monoclinic Fe$_{2}$SrGe$_{2}$ [C2/m, #12] | r2SCAN | plasma frequency 2.12 eV | root-mean-square Fermi velocity 2.92 ×10⁵ m/s | product of resistivity and mean free path 33.2 ×10⁻¹⁶ Ω m² | minimum plasma frequency 1.52 eV | max. plasma freq. 2.49 eV | ρ$_{0λ}$ along the best axis 26.0 ×10⁻¹⁶ Ω m²
triclinic Al$_{6}$Ag [P$\bar{1}$, #2] | r2SCAN | plasma frequency 9.46 eV | root-mean-square Fermi velocity 12.2 ×10⁵ m/s | product of resistivity and mean free path 7.12 ×10⁻¹⁶ Ω m² | minimum plasma frequency 8.83 eV | max. plasma freq. 10.28 eV | ρ$_{0λ}$ along the best axis 6.15 ×10⁻¹⁶ Ω m²
trigonal Be$_{8}$Re$_{3}$Ta [P3m1, #156] | r2SCAN | plasma frequency 4.21 eV | root-mean-square Fermi velocity 5.58 ×10⁵ m/s | product of resistivity and mean free path 16.3 ×10⁻¹⁶ Ω m² | minimum plasma frequency 3.88 eV | max. plasma freq. 4.79 eV | ρ$_{0λ}$ along the best axis 12.8 ×10⁻¹⁶ Ω m²
monoclinic Al$_{2}$Fe$_{4}$La$_{3}$ [C2/m, #12] | r2SCAN | plasma frequency 1.65 eV | root-mean-square Fermi velocity 1.88 ×10⁵ m/s | product of resistivity and mean free path 36.3 ×10⁻¹⁶ Ω m² | minimum plasma frequency 1.29 eV | max. plasma freq. 1.90 eV | ρ$_{0λ}$ along the best axis 28.0 ×10⁻¹⁶ Ω m²
trigonal Hf$_{6}$C$_{2}$N$_{3}$ [P$\bar{3}$1m, #162] | r2SCAN | plasma frequency 3.07 eV | root-mean-square Fermi velocity 4.44 ×10⁵ m/s | product of resistivity and mean free path 25.4 ×10⁻¹⁶ Ω m² | minimum plasma frequency 2.88 eV | max. plasma freq. 3.43 eV | ρ$_{0λ}$ along the best axis 20.2 ×10⁻¹⁶ Ω m²
orthorhombic Zn$_{10}$Ni$_{2}$Ca [Fmmm, #69] | r2SCAN | plasma frequency 4.98 eV | root-mean-square Fermi velocity 6.09 ×10⁵ m/s | product of resistivity and mean free path 13.3 ×10⁻¹⁶ Ω m² | minimum plasma frequency 4.87 eV | max. plasma freq. 5.12 eV | ρ$_{0λ}$ along the best axis 12.7 ×10⁻¹⁶ Ω m²
La6RhPd5 [Immm] | r2SCAN | plasma frequency 4.73 eV | root-mean-square Fermi velocity 5.43 ×10⁵ m/s | product of resistivity and mean free path 12.6 ×10⁻¹⁶ Ω m² | minimum plasma frequency 4.45 eV | max. plasma freq. 4.96 eV | ρ$_{0λ}$ along the best axis 11.6 ×10⁻¹⁶ Ω m²
hexagonal SnFe$_{3}$Sc$_{2}$ [P6$_{3}$/mmc, #194] | r2SCAN | plasma frequency 1.32 eV | root-mean-square Fermi velocity 1.75 ×10⁵ m/s | product of resistivity and mean free path 51.0 ×10⁻¹⁶ Ω m² | minimum plasma frequency 1.29 eV | max. plasma freq. 1.38 eV | ρ$_{0λ}$ along the best axis 45.1 ×10⁻¹⁶ Ω m²
hexagonal Ni$_{2}$La$_{2}$SbP [P$\bar{6}$m2, #187] | r2SCAN | plasma frequency 2.75 eV | root-mean-square Fermi velocity 3.81 ×10⁵ m/s | product of resistivity and mean free path 26.8 ×10⁻¹⁶ Ω m² | minimum plasma frequency 1.58 eV | max. plasma freq. 3.18 eV | ρ$_{0λ}$ along the best axis 21.1 ×10⁻¹⁶ Ω m²
La2FeAuC [P4/mmm] | r2SCAN | plasma frequency 2.52 eV | root-mean-square Fermi velocity 3.13 ×10⁵ m/s | product of resistivity and mean free path 27.8 ×10⁻¹⁶ Ω m² | minimum plasma frequency 2.48 eV | max. plasma freq. 2.54 eV | ρ$_{0λ}$ along the best axis 27.2 ×10⁻¹⁶ Ω m²
Ba2LaAu6 [P6/mmm] | r2SCAN | plasma frequency 4.00 eV | root-mean-square Fermi velocity 5.40 ×10⁵ m/s | product of resistivity and mean free path 18.6 ×10⁻¹⁶ Ω m² | minimum plasma frequency 2.70 eV | max. plasma freq. 4.51 eV | ρ$_{0λ}$ along the best axis 15.3 ×10⁻¹⁶ Ω m²
Sc6Ni2Pt [Immm] | r2SCAN | plasma frequency 1.65 eV | root-mean-square Fermi velocity 1.42 ×10⁵ m/s | product of resistivity and mean free path 28.8 ×10⁻¹⁶ Ω m² | minimum plasma frequency 1.41 eV | max. plasma freq. 1.77 eV | ρ$_{0λ}$ along the best axis 25.5 ×10⁻¹⁶ Ω m²